Simulation summary

compound & space group & method & remark & result \\
\hline
Cs2AgUBr6 & I4/m & r2SCAN+rVV10 & the magnetic order is undecided & net magnetic moment 3.0 μB per formula unit \\
K$_3$PtI & P$\bar{6}$m2 & r2SCAN+rVV10 & - & total magnetic moment 0.00 μB per formula unit \\
Co$_8$Pt$_3$ & C2/m & r2SCAN+rVV10 & - & net magnetic moment 16.49 μB per formula unit \\
Y$_3$Sc$_2$Ga$_3$ & P6$_3$/mcm & GGA-PBE & - & total magnetic moment 0.00 μB per formula unit \\
ZnNiMnO4 & Imma & r2SCAN+U & - & total magnetic moment per formula unit 1.00 Bohr magnetons \\
ZnHfTeO$_6$ & P312 & r2SCANh & - & net moment 0.00 μB/formula unit \\
ZrSn$_2$O$_6$ & P$\bar{3}$1m & HSE & - & total magnetic moment per formula unit 0.00 μB \\
CoPt2Ni4 & P-1 & r²SCAN & another spin order may be lower & total spin moment 5.67 μB/formula unit \\
HgPo & Fm-3m & r²SCAN & - & net moment per formula unit 0.00 μB \\
Ti$_3$CoZn$_2$ & P4/mmm & r²SCAN & - & magnetic moment 1.45 μB per formula unit \\
SrSc$_4$Pd$_5$ & P4/mmm & r²SCAN & - & net moment 0.00 μB/formula unit \\
Cd2Be3Se5 & C2 & r2SCAN+rVV10 & - & net magnetic moment 0.00 μB/formula unit \\
Mn$_3$Ga & P2$_1$/m & GGA-PBE & doubtful: the run may have ended in a false, metastable or unconverged electronic or spin state & magnetic moment 0.01 μB/formula unit \\
CsMnPdF$_6$ & P4$_1$ & r2SCAN+rVV10 & - & total spin moment 2.00 μB per formula unit \\
FeIr$_2$Cd$_3$ & P4/mmm & BEEF-vdW & not the ground state & magnetic moment 3.13 μB/formula unit \\
Ru2FeSn & Fm-3m & GGA-PBEsol & - & magnetic moment 4.10 μB per formula unit \\